Calculated properties

| Formula | Symmetry | Functional | Result |
|---|---|---|---|
| InTlCl2 | R-3m | DFT-r2SCAN | electronic part of the relative permittivity at the r²SCAN level 4.75 |
| Li3SbS3 (lithium thioantimonite) | R3c | DFT-PBEsol | atomic volume 19 A^3/atom |
| PbCl2-type barium chloride | - | DFT-PBEsol | G_VRH 12.43 GPa; E_VRH 33.16 GPa; Poisson's ratio (Voigt–Reuss–Hill average) 0.334; polycrystalline longitudinal sound velocity 3.508 km/s; transverse elastic wave velocity in the polycrystal 1.751 km/s |
| BaTiPoO6 | P312 | DFT-HSE06 | theoretical minimum direct energy gap 2.93 eV; crystal density 5.70 g cm⁻³; energy above the convex hull of competing phases 55 meV/atom |